First-principles data

With r2SCAN, we obtain for Ce5NdN6 (cerium neodymium nitride) in C2/m an energy above hull (E_hull) of 2 meV/atom, an electronic DOS g(E_F) of 0.87 per eV per atom, an unrenormalized Sommerfeld coefficient γ_0 of 24.7 mJ/(mol K²), a volumetric mass density of 7.81 g cm⁻³ and a total magnetic moment without the Nd 4f contribution of 3.25 μB per formula unit.
With r2SCAN+rVV10, we obtain for AuIn2Te in R-3m an energy above hull (E_hull) of 76 meV/atom, a cohesive energy E_c of 3.18 eV atom⁻¹, an electronic DOS g(E_F) of 0.37 per eV per atom, an unrenormalized Sommerfeld coefficient γ_0 of 3.48 mJ/(mol K²), a volumetric mass density of 8.94 g cm⁻³ and an energy of formation including the spin-orbit interaction of -0.270 eV atom⁻¹.
With r2SCAN+rVV10, we obtain for TiSnSe4 in C2/m an energy above hull (E_hull) of 66 meV/atom, a cohesive energy E_c of 4.01 eV atom⁻¹, an electronic DOS g(E_F) of 0.25 per eV per atom, an unrenormalized Sommerfeld coefficient γ_0 of 3.54 mJ/(mol K²), a volumetric mass density of 5.48 g cm⁻³ and an energy of formation including the spin-orbit interaction of -0.806 eV atom⁻¹.
With r2SCAN, we obtain for the Pd-Pt-Ag-Zn compound PdPtAgZn in P4mm an energy above hull (E_hull) of 12 meV/atom, a cohesive energy E_c of 3.89 eV atom⁻¹, an electronic DOS g(E_F) of 0.28 per eV per atom, an unrenormalized Sommerfeld coefficient γ_0 of 2.60 mJ/(mol K²), a volumetric mass density of 13.09 g cm⁻³ and an energy of formation including the spin-orbit interaction of -0.341 eV atom⁻¹.
Calculations on Pt4Ag5 in Cm with r2SCAN yield an energy above hull (E_hull) of 50 meV/atom, a cohesive energy E_c of 4.14 eV atom⁻¹, an electronic DOS g(E_F) of 0.67 per eV per atom, an unrenormalized Sommerfeld coefficient γ_0 of 14.22 mJ/(mol K²), a volumetric mass density of 15.01 g cm⁻³ and an energy of formation including the spin-orbit interaction of -0.015 eV atom⁻¹.
With r2SCAN, we obtain for CaThH4 (calcium thorium hydride) in P4/mmm an energy above hull (E_hull) of 0.0 meV/atom, a cohesive energy E_c of 3.51 eV atom⁻¹, an electronic DOS g(E_F) of 0.24 per eV per atom, an unrenormalized Sommerfeld coefficient γ_0 of 3.48 mJ/(mol K²), a volumetric mass density of 5.75 g cm⁻³ and an energy of formation including the spin-orbit interaction of -0.620 eV atom⁻¹.
Calculations on the Sc-Mg-Ga compound Sc4MgGa5 in P4/mmm with r2SCAN yield an energy above hull (E_hull) of 96 meV/atom, a cohesive energy E_c of 3.72 eV atom⁻¹, an electronic DOS g(E_F) of 0.51 per eV per atom, an unrenormalized Sommerfeld coefficient γ_0 of 11.9 mJ/(mol K²) and a volumetric mass density of 4.93 g cm⁻³.
With r2SCAN, we obtain for TiHfCSe in P-6m2 an energy above hull (E_hull) of 15 meV/atom, a cohesive energy E_c of 6.55 eV atom⁻¹, an electronic DOS g(E_F) of 0.23 per eV per atom, an unrenormalized Sommerfeld coefficient γ_0 of 2.16 mJ/(mol K²), a volumetric mass density of 8.97 g cm⁻³ and an energy of formation including the spin-orbit interaction of -1.246 eV atom⁻¹.
Calculations on Ca2YSe3 (calcium yttrium selenide) in P-3m1 with r2SCAN+rVV10 yield an energy above hull (E_hull) of 10 meV/atom, a cohesive energy E_c of 5.04 eV atom⁻¹, an electronic DOS g(E_F) of 0.23 per eV per atom, an unrenormalized Sommerfeld coefficient γ_0 of 3.24 mJ/(mol K²) and a volumetric mass density of 4.53 g cm⁻³.
Calculations on FePd2Se2 (iron palladium selenide) in Ibam with r2SCAN yield an energy above hull (E_hull) of 90 meV/atom, a cohesive energy E_c of 3.84 eV atom⁻¹, an electronic DOS g(E_F) of 0.47 per eV per atom, an unrenormalized Sommerfeld coefficient γ_0 of 5.60 mJ/(mol K²) and a volumetric mass density of 8.49 g cm⁻³.
Calculations on GaHfS (gallium hafnium sulfide) in P4/nmm with r2SCAN yield an energy above hull (E_hull) of 30 meV/atom, a cohesive energy E_c of 5.19 eV atom⁻¹, an electronic DOS g(E_F) of 0.36 per eV per atom, an unrenormalized Sommerfeld coefficient γ_0 of 2.52 mJ/(mol K²), a volumetric mass density of 8.93 g cm⁻³ and an energy of formation including the spin-orbit interaction of -1.130 eV atom⁻¹.
With r2SCAN, we obtain for Heusler YPd2Pb in Fm-3m an energy above hull (E_hull) of 11 meV/atom, a cohesive energy E_c of 4.53 eV atom⁻¹, an electronic DOS g(E_F) of 0.46 per eV per atom, an unrenormalized Sommerfeld coefficient γ_0 of 4.36 mJ/(mol K²), a volumetric mass density of 10.55 g cm⁻³ and an energy of formation including the spin-orbit interaction of -0.727 eV atom⁻¹.
With r2SCAN, we obtain for Rh6SrSbAs3 in P-6m2 an energy above hull (E_hull) of 32 meV/atom, a cohesive energy E_c of 4.79 eV atom⁻¹, an electronic DOS g(E_F) of 0.52 per eV per atom, an unrenormalized Sommerfeld coefficient γ_0 of 13.5 mJ/(mol K²), a volumetric mass density of 9.59 g cm⁻³ and an energy of formation including the spin-orbit interaction of -0.642 eV atom⁻¹.
With r2SCAN, we obtain for CuV4S8 (copper vanadium sulfide) in F-43m an energy above hull (E_hull) of 6 meV/atom, a cohesive energy E_c of 4.58 eV atom⁻¹, an electronic DOS g(E_F) of 0.67 per eV per atom, an unrenormalized Sommerfeld coefficient γ_0 of 20.5 mJ/(mol K²) and a volumetric mass density of 3.84 g cm⁻³.
Calculations on Ru6Al5As in Immm with r2SCAN yield an energy above hull (E_hull) of 0.0 meV/atom, a cohesive energy E_c of 5.54 eV atom⁻¹, an electronic DOS g(E_F) of 0.60 per eV per atom, an unrenormalized Sommerfeld coefficient γ_0 of 16.9 mJ/(mol K²) and a volumetric mass density of 8.51 g cm⁻³.
Calculations on Ti3RuPd2 in P4/mmm with r2SCAN yield an energy above hull (E_hull) of 38 meV/atom, a cohesive energy E_c of 5.37 eV atom⁻¹, an electronic DOS g(E_F) of 0.62 per eV per atom, an unrenormalized Sommerfeld coefficient γ_0 of 8.82 mJ/(mol K²) and a volumetric mass density of 8.26 g cm⁻³.
Calculations on the La-Ni-In compound La3NiIn in C2/m with r2SCAN yield an energy above hull (E_hull) of 41 meV/atom, a cohesive energy E_c of 4.15 eV atom⁻¹, an electronic DOS g(E_F) of 0.74 per eV per atom, an unrenormalized Sommerfeld coefficient γ_0 of 8.75 mJ/(mol K²) and a volumetric mass density of 6.66 g cm⁻³.
Calculations on the Ti-Cu-Ga compound Ti4Cu3Ga in R-3m with r2SCAN yield an energy above hull (E_hull) of 70 meV/atom, a cohesive energy E_c of 4.35 eV atom⁻¹, an electronic DOS g(E_F) of 0.80 per eV per atom, an unrenormalized Sommerfeld coefficient γ_0 of 15.04 mJ/(mol K²) and a volumetric mass density of 6.38 g cm⁻³.
With r2SCAN, we obtain for the Mg-Ir-Sn compound MgIrSn2 in Cmcm an energy above hull (E_hull) of 0.0 meV/atom, a cohesive energy E_c of 4.19 eV atom⁻¹, an electronic DOS g(E_F) of 0.27 per eV per atom, an unrenormalized Sommerfeld coefficient γ_0 of 2.56 mJ/(mol K²), a volumetric mass density of 9.24 g cm⁻³ and an energy of formation including the spin-orbit interaction of -0.336 eV atom⁻¹.
With r2SCAN, we obtain for the Ti-Rh-Zn compound Ti3Rh2Zn in P-3m1 an energy above hull (E_hull) of 86 meV/atom, a cohesive energy E_c of 4.98 eV atom⁻¹, an electronic DOS g(E_F) of 0.79 per eV per atom, an unrenormalized Sommerfeld coefficient γ_0 of 11.16 mJ/(mol K²) and a volumetric mass density of 7.59 g cm⁻³.
Calculations on the Ti-Ta-Mo-Ga compound TiTaMoGa in P4mm with r2SCAN yield an energy above hull (E_hull) of 36 meV/atom, a cohesive energy E_c of 5.62 eV atom⁻¹, an electronic DOS g(E_F) of 0.36 per eV per atom, an unrenormalized Sommerfeld coefficient γ_0 of 3.36 mJ/(mol K²), a volumetric mass density of 10.16 g cm⁻³ and an energy of formation including the spin-orbit interaction of -0.343 eV atom⁻¹.
Calculations on FrInBi2 in C2/c with r2SCAN+rVV10 yield an energy above hull (E_hull) of 3 meV/atom, an electronic DOS g(E_F) of 0.04 per eV per atom, an unrenormalized Sommerfeld coefficient γ_0 of 0.40 mJ/(mol K²), a volumetric mass density of 7.79 g cm⁻³ and an energy of formation including the spin-orbit interaction of -0.334 eV atom⁻¹.
With r2SCAN, we obtain for the Pd-Pt-Zn compound Pd12PtZn3 in P4/mmm an energy above hull (E_hull) of 31 meV/atom, a cohesive energy E_c of 3.96 eV atom⁻¹, an electronic DOS g(E_F) of 1.24 per eV per atom, an unrenormalized Sommerfeld coefficient γ_0 of 46.9 mJ/(mol K²), a volumetric mass density of 11.84 g cm⁻³ and an energy of formation including the spin-orbit interaction of -0.251 eV atom⁻¹.
Calculations on Sr2Pd4GeP3 in P-4m2 with r2SCAN yield an energy above hull (E_hull) of 74 meV/atom, a cohesive energy E_c of 4.22 eV atom⁻¹, an electronic DOS g(E_F) of 0.54 per eV per atom, an unrenormalized Sommerfeld coefficient γ_0 of 12.7 mJ/(mol K²) and a volumetric mass density of 6.90 g cm⁻³.